DFT results

| formula | space group | functional | remark | result |
|---|---|---|---|---|
| DyAlO3 | #194 | r²SCAN | 4f moments left out | total magnetic moment per formula unit 0.00 μB |
| Nb2VS6 | #162 | r2SCAN+D3(BJ) | another spin order may be lower | magnetic moment 2.25 μB/formula unit |
| Cu2HgGeTe2Se2 | #5 | HSEsol | - | magnetic moment per formula unit 0.00 μB |
| PdAs2 | #15 | r2SCAN+rVV10 | - | net magnetisation per formula unit 0.00 μ_B |
| Fe2PtNi | #47 | GGA-PBE | - | total spin moment 6.42 μB per formula unit |
| KPbCo2Cl8 | #148 | r2SCAN+U+rVV10 | - | total magnetic moment 6.71 μB per formula unit |
| CsCl-type YRh | - | r2SCAN+D4 | - | net magnetic moment 0.00 μB per formula unit |
| Pt3AgO | Pmmm | r²SCAN | - | net magnetisation per formula unit 0.00 μ_B |
| Sc5Co2Sn | #140 | r²SCAN | - | net moment per formula unit 0.00 μB |
| FeIrNi | #107 | BLYP | another spin order may be lower | total magnetic moment per formula unit 2.85 μB |
| Ba3Zr2Te2S5 | #139 | r2SCAN+rVV10 | - | magnetic moment per formula unit 0.00 μB |
| NbMoO4 | #113 | r2SCAN+U | - | magnetic moment 0.00 μB per formula unit |
| V2TiWS8 | #25 | r²SCAN | another spin order may be lower | magnetic moment 1.75 μB per formula unit |
| FePtSi2 | #26 | GGA-PBEsol | - | magnetic moment 0.00 μB per formula unit |
| CaAgMgF6 | #102 | r²SCAN | - | total spin moment per formula unit 0.00 μB |
| L10 PtZn | - | GGA-PBE | - | total spin moment per formula unit 0.00 μB |
| chalcopyrite LiAlTe2 | - | r²SCAN | - | magnetic moment 0.00 μB per formula unit |
| LaIrSe3 | #62 | r2SCAN+rVV10 | - | total spin moment 0.00 μB per formula unit |
| W10O29 | P2/m | PBE+U | - | magnetic moment 1.50 μB/formula unit |
| SrBaHfVO6 | F-43m | GGA-PBEsol | another spin order may be lower | net magnetic moment 1.0 μB per formula unit |
| HfV2PtS8 | #12 | r²SCAN | another spin order may be lower | total magnetic moment 2.01 μB per formula unit |
| Na2MnCl6 | R-3 | r2SCAN+U+rVV10 | - | net moment 3.00 μB/formula unit |
| TlGaO2(OH)2 | #14 | HSE06+D3 | - | total spin moment 0.00 μB per formula unit |
| Ca10V6O25 | P-6 | r²SCAN | - | magnetic moment per formula unit 0.00 μB |